Computed values

Zn2CaTeO6 (space group No. 146)
functional: HSE06
unit cell volume (hexagonal axes): 356.0 Å³
number of formula units Z: 3

Mo2Ti2CN (space group No. 119)
functional: PBEsol
unit cell volume: 148.2 Å³
number of formula units Z: 2

Sn3CuNi3 (space group No. 8)
functional: HSE12s
unit cell volume: 228.7 Å³
number of formula units Z: 2

BiInAg7Au (space group No. 6)
functional: PBEsol
unit cell volume: 192.6 Å³
number of atoms in the cell: 10

KBrF4 (space group I4/mcm)
functional: r²SCAN
unit cell volume (Z = 4): 421.0 Å³

tetragonal cesium superoxide (space group No. 139)
functional: PBEsol
unit cell volume (Z = 2): 133.3 Å³
volume per atom: 22.22 Å³

wurtzite zinc oxide
functional: HSE06
unit cell volume (Z = 2): 47.76 Å³

C11H10ClN3O (space group P-1)
functional: r2SCAN+rVV10
unit cell volume (Z = 2): 507.5 Å³

SbSeCl (space group No. 12)
functional: MACE-MPA-0+D3(BJ) (machine-learned potential)
unit cell volume (Z = 4): 344.6 Å³
volume per atom: 28.71 Å³

LiI (lithium iodide) (space group No. 225)
functional: PBE
unit cell volume: 221.3 Å³
number of atoms in the cell: 8

SbBSeS3 (space group No. 14)
functional: r2SCAN+rVV10
unit cell volume: 612.0 Å³
number of atoms in the cell: 24
volume per atom: 25.50 Å³

Si37C35 (space group No. 156)
functional: r2SCANh
unit cell volume: 756.0 Å³
number of formula units Z: 1

Ti3Ni2 (space group P4/mmm)
functional: PBEsol
unit cell volume: 137.7 Å³
number of formula units Z: 2

Nb3SeBr7 (space group No. 156)
functional: r2SCAN+rVV10
unit cell volume: 283.7 Å³
number of formula units Z: 1

ZrCl (zirconium monochloride) (space group No. 215)
functional: r2SCAN+rVV10
unit cell volume (Z = 4): 150.6 Å³
volume per atom: 18.82 Å³

InCdNO (space group No. 26)
functional: r²SCAN
unit cell volume (Z = 2): 128.3 Å³

K4CdSb2 (space group R-3m)
functional: r2SCAN+rVV10
unit cell volume (hexagonal axes, Z = 3): 921.9 Å³

AlTaO4 (aluminum tantalate) (space group No. 15)
functional: SevenNet-0 (machine-learned potential)
unit cell volume (24 atoms): 231.4 Å³

Heusler ScPd2In (space group Fm-3m)
functional: r2SCAN+rVV10
unit cell volume (16 atoms): 275.0 Å³

Na2As7Te12 (space group No. 12)
functional: r²SCAN
unit cell volume: 1205 Å³
number of formula units Z: 2
volume per atom: 28.69 Å³

UB2C (space group No. 166)
functional: MACE-MPA-0 (machine-learned potential)
unit cell volume (hexagonal axes): 398.6 Å³
number of atoms in the cell: 36
volume per atom: 11.07 Å³

Th2AsS (space group No. 123)
functional: r²SCAN
unit cell volume (Z = 1): 101.6 Å³

HfFe (space group Pm-3m)
functional: r²SCAN
unit cell volume (2 atoms): 30.74 Å³

TiScMnO4 (space group No. 12)
functional: r2SCAN+U+rVV10
unit cell volume (Z = 4): 332.4 Å³
volume per atom: 11.87 Å³